Simulation summary

When CuFeAlO4 (P4_122) (at 300 K) is calculated with r2SCAN+U, the heat-carrier mean free path (median) is 38 nm, the median heat-carrier speed is 3.7 km s⁻¹ and the median lifetime of the phonons responsible for heat conduction is 9.3 ps.
We ran r²SCAN on a defect pair of Hf-site Mg and Hf-site Sc in ordered Hf0.5Zr0.5O2 (Pc) (an ordered alloy) (remark: the host may rearrange around Mg_Hf–Sc_Hf(+1); the host may rearrange around Mg_Hf–Sc_Hf(0)) and found that its transition level ε(+1/0) measured from the VBM is 0.06 eV.
When Na2MgBr4 (Cmmm) is calculated with r2SCAN+rVV10, the average QTAIM charge of Na is 0.87 e, the average QTAIM charge of Mg is 1.72 e and the average QTAIM charge of Br is -0.86 e.
We ran HSE on tetrapalladium sulfide (P-42_1c) and found that its lowest zone-center optical phonon frequency (negative if imaginary) is 36.52 cm-1.
When CeS2Br2 (C2/m) is calculated with HSE, the calculated smallest valence-to-conduction band separation at the same k-point is 1.73 eV and the bandgap calculated with spin–orbit coupling (SOC) is 1.62 eV.
We ran r²SCAN on SrCu3Au2 (P6/mmm) and found that its C11 is 134 GPa, its C12 is 66.7 GPa, its C13 is 79.1 GPa, its C33 is 192 GPa and its C44 is 38.0 GPa.
We ran r²SCAN on Y4ScAl5 (P4/mmm) and found that its C11 is 87.3 GPa, its C12 is 56.6 GPa, its C13 is 60.9 GPa, its C33 is 84.1 GPa, its C44 is 73.5 GPa and its C66 is 75.2 GPa.
When Na2MgSiO4 (Pna2_1) is calculated with r²SCAN, the Si 3p orbital occupancy per atom is 0.9, the occupied Si 3p band centre relative to the VBM is -3.27 eV, the O 2p orbital occupancy per atom is 5.3 and the occupied O 2p band centre relative to the VBM is -1.74 eV.
We ran HSE06 + SOC on p-type carriers in LaAs2P (Pm) and found that its thermoelectric power at room temperature and a carrier density of 1e+18 cm⁻³ is 49 uV/K, its thermoelectric power at room temperature and a carrier density of 1e+19 cm⁻³ is 130 uV/K, its thermoelectric power at room temperature and a carrier density of 1e+20 cm⁻³ is 83 uV/K and its thermoelectric power at room temperature and a carrier density of 1e+21 cm⁻³ is 53 uV/K.
When ZrRhPdIn (F-43m) is calculated with r²SCAN, the imaginary part of the interband dielectric function at 0.5 eV is 57, the imaginary part of the interband dielectric function at 0.75 eV is 43, the imaginary part of the interband dielectric function at 1 eV is 36, the imaginary part of the interband dielectric function at 1.25 eV is 13, the imaginary part of the interband dielectric function at 1.5 eV is 8.4 and the imaginary part of the interband dielectric function at 2 eV is 12.
We ran r²SCAN on V2CoB2 (P4/mbm) and found that its maximum ρλ over the transport axes is 17.7 ×10⁻¹⁶ Ω m² and its degree of spin polarization of the current is 14 %.
We ran r²SCAN on V4Mn3Ir (Pmmm) and found that its free-carrier plasma energy without interband screening is 4.33 eV, its lowest of the three principal unscreened plasma energies is 3.92 eV, its lowest plasmon energy is 14.92 eV, its solar absorptance of an opaque sample is 43 %, its luminous transmittance T_lum for a 10 nm thin film is 22 % and its hyperbolic spectral bandwidth Δ(ħω) is 0.00 eV.
We ran r²SCAN on Ti3Ir2Zn3 (P-62m) and found that its volume per atom is 15.6 A^3/atom.
When zircon-type scandium orthovanadate is calculated with GGA-PBEsol, the G_Hill is 47.08 GPa, the E_VRH is 128.7 GPa, the stiffness matrix element C11 is 270.8 GPa, the stiffness matrix element C12 is 85.50 GPa, the stiffness matrix element C13 is 109.0 GPa and the stiffness matrix element C33 is 308.3 GPa.
When La2AgIn8 (P4/mmm) is calculated with r²SCAN, the C11 is 96.0 GPa, the C12 is 29.2 GPa, the C13 is 39.5 GPa, the C33 is 93.4 GPa, the C44 is 25.2 GPa and the C66 is 27.8 GPa.
When HfNbAl4 (F-43m) is calculated with r²SCAN, the L* is 78, the redness (a*) is 0.00, the b* coordinate in CIELAB colour space is 1 and the C* value in CIELAB color space is 1.